Ru4Y2BCP2 [C2/m, monoclinic]
functional: DFT-PBEsol
cell volume: 289.7 Å³
number of formula units Z: 2
volume per atom: 14.48 Å³

NbAlCa2O6 [C2/m, monoclinic]
functional: DFT-HSE06
cell volume (Z = 2): 221.3 Å³
volume per atom: 11.07 Å³

GaZr2P [R-3m, rhombohedral]
functional: r²SCAN+SOC
cell volume (hexagonal axes, 12 atoms): 232.7 Å³

Hg8Cs16I7Br24Cl [Cm, monoclinic]
functional: HSEsol
cell volume: 4738 Å³
number of formula units Z: 2

YNa2CsCl6 [R3, rhombohedral]
functional: DFT-PBEsol
cell volume (hexagonal axes, 30 atoms): 874.4 Å³

Heusler GaFeCo2
functional: HSEsol
cell volume: 180.9 Å³
number of atoms in the cell: 16

Mn5C2 [C2/c, monoclinic]
functional: DFT-PBEsol
cell volume (28 atoms): 243.3 Å³

ScY5N4 [C2/m, monoclinic]
functional: DFT-r2SCAN
cell volume (20 atoms): 353.8 Å³

SnAl2MgO6 [P-3m1, trigonal]
functional: DFT (LDA)
cell volume: 107.5 Å³
number of formula units Z: 1
volume per atom: 10.75 Å³

Al4Y3Ge2 [P-62m, hexagonal]
functional: DFT (LDA)
cell volume: 172.4 Å³
number of atoms in the cell: 9

CrNbHfN3 [C2/m, monoclinic]
functional: DFT-HSE06
remark: not the ground state; doubtful
cell volume: 254.3 Å³
number of atoms in the cell: 24

RuNi2Cu2 [C2/m]
functional: DFT-PBEsol
cell volume: 114.7 Å³
number of atoms in the cell: 10